{"formula": "Sn2GeSi", "sg": "I-42d", "xc": "r²SCAN", "unit cell volume [Å³]": 447.1, "number of formula units Z": 4, "volume per atom [Å³]": 27.95}
{"formula": "Zn2Cd3Te5 (zinc cadmium telluride)", "sg": "I-4m2, #119", "xc": "vdW-DF2", "unit cell volume (20 atoms) [Å³]": 748.0, "volume per atom [Å³]": 37.40}
{"formula": "AlVO4 (aluminum vanadium oxide)", "sg": "P2/c, #13", "xc": "r2SCAN+U", "unit cell volume (Z = 6) [Å³]": 536.0}
{"formula": "Li2Ta2SeS3", "sg": "P3m1, #156", "xc": "LDA", "unit cell volume [Å³]": 123.0, "number of atoms in the cell": 8}
{"formula": "Sn3HfSSe7", "sg": "Cm, #8", "xc": "rVV10", "unit cell volume (Z = 2) [Å³]": 637.7}
{"formula": "BaSrNi2O4", "sg": "I4/mmm", "xc": "r²SCAN", "unit cell volume [Å³]": 222.6, "number of formula units Z": 2}
{"formula": "GaTiO3 (gallium titanium oxide)", "sg": "Pnnm, #58", "xc": "r2SCAN+U", "unit cell volume [Å³]": 243.8, "number of formula units Z": 4}
{"formula": "Mg2Rh", "sg": "I4/mmm", "xc": "SevenNet-l3i5 (machine-learned potential)", "unit cell volume [Å³]": 102.5, "number of atoms in the cell": 6}
{"formula": "CuTa2P3F3", "sg": "Cm", "xc": "PBE+D3(BJ)", "unit cell volume (18 atoms) [Å³]": 293.0}
{"formula": "Be4P2Te", "sg": "P3m1", "xc": "r2SCAN+rVV10", "unit cell volume [Å³]": 109.5, "number of atoms in the cell": 7}
{"formula": "Sr2AsCl", "sg": "R-3m", "xc": "TM", "unit cell volume (hexagonal axes, 12 atoms) [Å³]": 365.5, "volume per atom [Å³]": 30.46}
{"formula": "B2 NiGa", "sg": "Pm-3m, #221", "xc": "vdW-DF-cx", "unit cell volume (Z = 1) [Å³]": 23.98}
{"formula": "Cs2MgSe2 (cesium magnesium selenide)", "sg": "Ibam, #72", "xc": "r2SCAN+rVV10", "unit cell volume [Å³]": 732.2, "number of formula units Z": 4}
{"formula": "Y4Mg", "sg": "R-3m", "xc": "r²SCAN", "unit cell volume (hexagonal axes, Z = 3) [Å³]": 475.9, "volume per atom [Å³]": 31.73}
{"formula": "Ag2HfCl6", "sg": "P-31m", "xc": "r2SCAN+D3(BJ)", "unit cell volume [Å³]": 227.5, "number of formula units Z": 1, "volume per atom [Å³]": 25.28}
{"formula": "ZrCoPtZn intermetallic", "sg": "F-43m, #216", "xc": "r²SCAN", "unit cell volume (Z = 4) [Å³]": 246.6}
{"formula": "ThFe2H2", "sg": "P6/mmm", "xc": "r2SCAN+rVV10", "unit cell volume [Å³]": 59.93, "number of atoms in the cell": 5}
{"formula": "TaGe (tantalum germanide)", "sg": "F-43m, #216", "xc": "rVV10", "unit cell volume (Z = 4) [Å³]": 202.8}
{"formula": "CoAl7 intermetallic", "sg": "Fm-3m, #225", "xc": "r²SCAN", "unit cell volume (32 atoms) [Å³]": 468.6}
{"formula": "ScB5N6", "sg": "P-62m, #189", "xc": "PET-OMAD-S+D3(BJ) (machine-learned potential)", "unit cell volume (12 atoms) [Å³]": 109.8}
{"formula": "BaCuScS3", "sg": "Cmcm", "xc": "r2SCAN+rVV10", "unit cell volume [Å³]": 505.9, "number of atoms in the cell": 24, "volume per atom [Å³]": 21.08}
{"formula": "BaCuO2 (barium copper oxide)", "sg": "I4/mmm, #139", "xc": "r²SCAN", "unit cell volume [Å³]": 491.2, "number of formula units Z": 8}
{"formula": "ZnHg3SeTe3", "sg": "R3m, #160", "xc": "r²SCAN", "unit cell volume (hexagonal axes) [Å³]": 770.3, "number of formula units Z": 3}
{"formula": "CsY2Te3 (cesium yttrium telluride)", "sg": "P-3m1, #164", "xc": "r2SCAN+rVV10", "unit cell volume [Å³]": 210.9, "number of atoms in the cell": 6, "volume per atom [Å³]": 35.15}